Calculated properties

1. SrPb5Se6 (space group C2/m), at 1.5 GPa: PET-OMAD-S (machine-learned potential) lowest optical phonon frequency at Γ (imaginary shown as negative) 39.60 cm-1
2. ordered AuMg0.5Zn0.5 (space group P4/mmm, tetragonal): hybrid DFT (HSE06) lowest optical phonon frequency at Γ (imaginary shown as negative) 61.27 cm-1
3. Sn4SSeTe2 (space group R-3m): DFT (PBEsol) lowest optical phonon frequency at Γ (imaginary shown as negative) 18.78 cm-1
4. Al3NPAs (space group P3m1, trigonal), +0.5% biaxial strain in the (11-20) plane: DFT (PBEsol) lowest optical phonon frequency at Γ (imaginary shown as negative) 75.42 cm-1
5. InGa3AsSb3 (space group Cm), at 1.5 GPa: DFT (PBEsol) lowest optical phonon frequency at Γ (imaginary shown as negative) 38.16 cm-1
6. YLu2F3Br6 (space group C2/m): PET-OMAD-S+D3(BJ) (machine-learned potential) lowest optical phonon frequency at Γ (imaginary shown as negative) 32.87 cm-1
7. CrRh2 (space group P63/mmc), -1% biaxial strain in the (11-20) plane: DFT (PBEsol) lowest optical phonon frequency at Γ (imaginary shown as negative) 67.19 cm-1
8. Ti3FeRh2 (space group P4/mmm): DFT (PBEsol) lowest optical phonon frequency at Γ (imaginary shown as negative) 68.00 cm-1
9. B2 MnRh, +2.4% biaxial strain in the (110) plane: DFT (r2SCAN) lowest optical phonon frequency at Γ (imaginary shown as negative) 203.6 cm-1
10. MoSi2-type Au2Al, +0.5% biaxial strain in the (001) plane: DFT (LDA) lowest optical phonon frequency at Γ (imaginary shown as negative) 103.5 cm-1
11. BaEu4Sc (space group P4/mmm, tetragonal): PET-OMat-S (machine-learned potential) lowest optical phonon frequency at Γ (imaginary shown as negative) 33.47 cm-1
12. NiPt2Au9 (space group C2/m), +1.5% biaxial strain in the (001) plane: DFT (PBEsol) lowest optical phonon frequency at Γ (imaginary shown as negative) 47.03 cm-1
13. Gd3AlC (space group Pm-3m), -1.2% biaxial strain in the (001) plane: DFT (PBEsol) lowest optical phonon frequency at Γ (imaginary shown as negative) 50.20 cm-1
14. KMnSe2 (space group I-4m2, tetragonal): DFT (PBEsol) lowest optical phonon frequency at Γ (imaginary shown as negative) 76.07 cm-1
15. Ir3CuAl4 (space group P4/mmm, tetragonal): hybrid DFT (HSE06) lowest optical phonon frequency at Γ (imaginary shown as negative) 76.61 cm-1
16. Zr2Si2TeSe (space group P4mm, tetragonal), +2% biaxial strain in the (110) plane, other dimensions held: DFT (r2SCAN) lowest optical phonon frequency at Γ (imaginary shown as negative) 77.62 cm-1
17. Ag2HgGeS2Se2 (space group Fmm2, orthorhombic): DFT (PBEsol) lowest optical phonon frequency at Γ (imaginary shown as negative) 16.63 cm-1
18. ordered Ba0.25Ca0.75S (space group P4/mmm, tetragonal): SevenNet-l3i5+D3(BJ) (machine-learned potential) lowest optical phonon frequency at Γ (imaginary shown as negative) 54.62 cm-1
19. AlGeTe (space group R-3m, rhombohedral): rev-vdW-DF2 lowest optical phonon frequency at Γ (imaginary shown as negative) 42.80 cm-1
20. Zr2TiAu (space group P42/mmc, tetragonal): DFT (PBEsol) lowest optical phonon frequency at Γ (imaginary shown as negative) 85.13 cm-1, ab-plane electron-phonon resistivity at 300 K 49.90 μΩ·cm, phonon resistivity ρ_ph parallel to c at T = 300 K 50.27 μΩ·cm, λ_e-ph 0.599, electronic MFP λ_e (T = 300 K) 3.103 nm
21. ZnCo2Ga (space group Fm-3m, cubic): hybrid DFT (HSE06) lowest optical phonon frequency at Γ (imaginary shown as negative) 224.1 cm-1
22. Sr2CdH6 (space group Fm-3m, cubic): DFT (LDA) lowest optical phonon frequency at Γ (imaginary shown as negative) 28.36 cm-1, birefringence (n_e − n_o) 0.000
23. AuPbAs (space group P3m1, trigonal), on the lattice of AuSnAs: hybrid DFT (HSE06) lowest optical phonon frequency at Γ (imaginary shown as negative) 85.06 cm-1
24. CdCoOS (space group P4/nmm, tetragonal): hybrid DFT (HSE06) (remark: doubtful: the run may have ended in a false, metastable or unconverged electronic or spin state) lowest optical phonon frequency at Γ (imaginary shown as negative) -870.4 cm-1
25. InAl3P3As (space group P3m1, trigonal): PET-MAD-S 1.6 (machine-learned potential) lowest optical phonon frequency at Γ (imaginary shown as negative) 57.58 cm-1
26. HgGa4As4S (space group R3m, rhombohedral): DFT (r2SCAN) lowest optical phonon frequency at Γ (imaginary shown as negative) 26.11 cm-1, isotropic average of the lattice thermal conductivity tensor at 300 K 5.990 W/m-K, in-plane (⊥ c) lattice thermal conductivity at 300 K 8.045 W/m-K, directionally averaged lattice thermal conductivity at 300 K without isotope scattering 6.076 W/m-K
27. In3AlP2N2 (space group Pmm2, orthorhombic): DFT (PBEsol) lowest optical phonon frequency at Γ (imaginary shown as negative) 50.55 cm-1
28. NbRuIrCo (space group Pmmm, orthorhombic), at 3 GPa: hybrid DFT (HSE06) lowest optical phonon frequency at Γ (imaginary shown as negative) 155.8 cm-1
29. Ta5Pd2 (space group I4/mmm, tetragonal), +2.4% biaxial strain in the (001) plane, other dimensions held: EAM (force field) lowest optical phonon frequency at Γ (imaginary shown as negative) 55.73 cm-1
30. Ir4P4TeSe3 (space group R3): hybrid DFT (HSE06) lowest optical phonon frequency at Γ (imaginary shown as negative) 126.0 cm-1
31. MoAl (space group Pmma, orthorhombic): DFT (r2SCAN) lowest optical phonon frequency at Γ (imaginary shown as negative) 25.03 cm-1
32. CsNbO3 (space group P4mm, tetragonal): WC lowest optical phonon frequency at Γ (imaginary shown as negative) 89.26 cm-1